Simulation summary

1. ScAl3N4 (Amm2): PBEsol on HSE06 bands + SOC directionally averaged electron mobility at 300 K 371.0 cm²/Vs